Calculated properties

Compound; Space group; Functional; Remark; Result
Rb₃BAs₂; Immm; r2SCAN+rVV10; -; "unit-cell volume 413.6 Å³; number of atoms in the cell 12"
niobium gallium carbide MAX phase; P6₃/mmc; DFT-r2SCAN; -; unit cell volume (8 atoms) 115.5 Å³
Mg₂Ir₃PdSn₄; P4̄m2; DFT-r2SCAN; -; unit cell volume (Z = 1) 204.5 Å³
Ti₂Mo₂C₃N; R3̄m; DFT-PBEsol; -; "cell volume V (hexagonal axes) 236.9 Å³; number of formula units Z 3; volume per atom 9.869 Å³"
aluminum diboride; P6/mmm; OFR2; -; "volume of the unit cell 25.66 Å³; number of atoms in the cell 3"
ScInSSe; R3m; PET-OMat-S (machine-learned potential); -; cell volume (hexagonal axes, Z = 3) 294.3 Å³
AlBNP; P3m1; DFT-HSE06; -; "unit cell volume (4 atoms) 45.52 Å³; volume per atom 11.38 Å³"
HgO; P63mc; MACE-MPA-0 (machine-learned potential); doubtful: it relaxed to a cell whose proportions differ from the given one's by over 8%; volume of the unit cell (4 atoms) 74.63 Å³
BiSbTe₃; P2₁/m; DFT-PBEsol; -; "volume of the unit cell 346.5 Å³; number of formula units Z 2; volume per atom 34.65 Å³"
WCl6; R-3; DFT (LDA); -; cell volume (hexagonal axes, 21 atoms) 476.7 Å³
AgCuBr2; R3m; PET-MAD-S 1.6 (machine-learned potential); -; "volume of the conventional unit cell (hexagonal axes, Z = 3) 310.9 Å³; volume per atom 25.91 Å³"
ZrPtPdAu; Pmmm; vdW-DF-cx; -; "cell volume V (4 atoms) 66.89 Å³; volume per atom 16.72 Å³"
A7 antimony; -; DFT-r2SCAN; -; "unit cell volume (hexagonal axes) 189.5 Å³; number of atoms in the cell 6; volume per atom 31.58 Å³"
BaIn₂Ge₂; I4/mmm; DFT-r2SCAN; -; "unit-cell volume (10 atoms) 271.3 Å³; volume per atom 27.13 Å³"
ZrSSe; P3m1; PBE+D3(BJ); -; "conventional cell volume 139.8 Å³; number of formula units Z 2"
ThGaAl; P6̄m2; DFT-r2SCAN; -; "unit-cell volume 68.04 Å³; number of atoms in the cell 3"
K₂Fe₂F₁₃; P1̄; DFT-r2SCAN; -; conventional cell volume (17 atoms) 245.6 Å³
NbW2Se2Te4; P3m1; rVV10; -; "unit cell volume (Z = 1) 233.4 Å³; volume per atom 25.93 Å³"
Zr₇Cu₁₀; Cmce; DFT-r2SCAN; -; "unit-cell volume 1096 Å³; number of atoms in the cell 68"
Cd₂Hg₂SSeTe₂; Cmm2; Stillinger-Weber (force field); -; "unit cell volume 479.0 Å³; number of formula units Z 2; volume per atom 29.94 Å³"
Zr₃RhAl₃Si₂; P6̄2m; DFT-r2SCAN; -; volume of the unit cell (Z = 1) 151.3 Å³
Bi₂SSe₂; R3m; vdW-DF2; -; "unit cell volume (hexagonal axes) 473.5 Å³; number of formula units Z 3"
HfZrRh₆; P4/mmm; DFT-HSE06; -; "volume of the conventional unit cell 119.3 Å³; number of formula units Z 1; volume per atom 14.91 Å³"
Ti2MoCu; Fm-3m; DFT-r2SCAN; -; unit cell volume (16 atoms) 237.9 Å³